Simulation summary

Within r²SCAN+rVV10, I2PZr2 (space group P-3m1) is found to have a formation enthalpy of -1.34 eV atom⁻¹. Within r²SCAN+U, F6KLi2Mn (space group P-1) is found to have a formation enthalpy of -2.98 eV atom⁻¹. C2Ta3Ti (space group P3m1) was studied in PBEsol, where its formation enthalpy equals -0.66 eV atom⁻¹. Within PBE, Ag3F13 (space group P1) is found to have a formation enthalpy of -0.72 eV atom⁻¹. Within r²SCAN+U+rVV10, CrInO3 (space group R3c) is found to have a formation enthalpy of -2.12 eV atom⁻¹. Within MACE-MPA-0 (machine-learned potential), ordered Sn0.5Si0.5O2 (space group Cmmm) is found to have a formation enthalpy of -2.18 eV atom⁻¹. LiScPb (space group P63/mmc) was studied in r²SCAN, where its formation enthalpy equals -0.54 eV atom⁻¹. Mg2Si (space group Fm-3m) was studied in PBE, where its formation enthalpy equals -0.16 eV atom⁻¹. As measured, it has a formation enthalpy of -63.59 kJ/mol, or -0.2197 eV/atom (cubic). Within r²SCAN, HfN4V3 (space group P4/mmm) is found to have a formation enthalpy of -1.28 eV atom⁻¹. AgRb2Se4V (space group I-42m) was studied in r²SCAN+rVV10, where its formation enthalpy equals -0.94 eV atom⁻¹. LuO8RbW2 (space group C2/c) was studied in HSE06, where its formation enthalpy equals -2.54 eV atom⁻¹. AuAg2In (space group P-3m1) was studied in LDA, where its formation enthalpy equals 0.02 eV atom⁻¹. Within r²SCAN+rVV10, BrClTl (space group I41) is found to have a formation enthalpy of -0.87 eV atom⁻¹. Within r²SCAN, IrMgO6Sr2 (space group Fm-3m) is found to have a formation enthalpy of -2.32 eV atom⁻¹. As2KMgTl (space group I-4m2) was studied in HSEsol, where its formation enthalpy equals -0.42 eV atom⁻¹. Within r²SCAN, F12Li2Ni3 (space group R-3) is found to have a formation enthalpy of -2.18 eV atom⁻¹. Tl2PbBr4 (space group I-42d) was studied in PBEsol, where its formation enthalpy equals -0.82 eV atom⁻¹. Within r²SCAN+rVV10, AlKMo2O8 (space group P-3m1) is found to have a formation enthalpy of -2.45 eV atom⁻¹. C2Fe3Mn4Zn (space group R-3m) was studied in r²SCAN, where its formation enthalpy equals 0.05 eV atom⁻¹. Within r²SCAN+rVV10, AlF4Rb (space group P4/mmm) is found to have a formation enthalpy of -3.69 eV atom⁻¹. Within r²SCAN, PdSe5Ta2 (space group C2/m) is found to have a formation enthalpy of -0.81 eV atom⁻¹. Within r²SCAN, Ba2O3Zn (space group Cmcm) is found to have a formation enthalpy of -2.27 eV atom⁻¹. Within r²SCAN, VMoC (space group R3m) (remark: doubtful: it includes the strain energy of another functional's geometry) is found to have a formation enthalpy of -0.29 eV atom⁻¹. BBe2LiS4 (space group Pmn21) was studied in PBEsol, where its formation enthalpy equals -0.95 eV atom⁻¹.